Simulation summary

Q: What does r2SCAN+rVV10 give for Br2 Cd1 F1 Tl1 (P21/m)?
A: The monolayer electron affinity χ is 3.04 eV, the vertical distance between the top and bottom atoms of a layer is 4.56 angstrom, the basal spacing of the crystal is 6.77 angstrom and the minimum interatomic separation between neighbouring layers is 3.60 angstrom.

Task: estimate the r2SCAN+rVV10 result for Br8 Mg3 Pb1 (R-3m).
Answer: monolayer electron affinity χ 2.89 eV, vertical distance between the top and bottom atoms of a layer 3.10 angstrom, layer strain upon isolation from the bulk -0.2 %, basal spacing of the crystal 6.27 angstrom and minimum interatomic separation between neighbouring layers 3.83 angstrom

Task: estimate the r2SCAN+rVV10 result for SrPb2(BO3)2 (P-3).
Answer: monolayer electron affinity χ 1.01 eV, vertical distance between the top and bottom atoms of a layer 5.64 angstrom, layer strain upon isolation from the bulk -0.3 %, basal spacing of the crystal 8.22 angstrom and minimum interatomic separation between neighbouring layers 3.81 angstrom

Q: What does r2SCAN+rVV10 give for Ge1 Se3 Te1 Zr1 (Cmc21)?
A: The monolayer electron affinity χ is 4.17 eV, the vertical distance between the top and bottom atoms of a layer is 6.94 angstrom, the basal spacing of the crystal is 7.76 angstrom and the minimum interatomic separation between neighbouring layers is 3.51 angstrom.

Task: estimate the r2SCAN+rVV10 result for MgI2 (P-3m1).
Answer: monolayer electron affinity χ 2.47 eV, vertical distance between the top and bottom atoms of a layer 3.34 angstrom, layer strain upon isolation from the bulk 0.0 %, basal spacing of the crystal 6.88 angstrom and minimum interatomic separation between neighbouring layers 4.28 angstrom

Task: estimate the r2SCAN+rVV10 result for Cu1 Se1 Tl1 (P4/nmm).
Answer: monolayer electron affinity χ 2.41 eV, vertical distance between the top and bottom atoms of a layer 5.96 angstrom, layer strain upon isolation from the bulk -1.5 %, basal spacing of the crystal 8.34 angstrom and minimum interatomic separation between neighbouring layers 3.81 angstrom

Q: What does r2SCAN+rVV10 give for As1 Au1 Se1 (P21/c)?
A: The monolayer electron affinity χ is 4.11 eV, the vertical distance between the top and bottom atoms of a layer is 2.03 angstrom, the basal spacing of the crystal is 4.10 angstrom and the minimum interatomic separation between neighbouring layers is 3.36 angstrom.

Task: estimate the r2SCAN+rVV10 result for Ag2 Ce1 I8 (C2/m).
Answer: monolayer electron affinity χ 5.72 eV, vertical distance between the top and bottom atoms of a layer 4.50 angstrom, basal spacing of the crystal 5.80 angstrom and minimum interatomic separation between neighbouring layers 4.08 angstrom

Task: estimate the r2SCAN+rVV10 result for Am1 Br6 Li2 (P-31m).
Answer: monolayer electron affinity χ 6.83 eV, vertical distance between the top and bottom atoms of a layer 3.05 angstrom, basal spacing of the crystal 6.18 angstrom and minimum interatomic separation between neighbouring layers 3.84 angstrom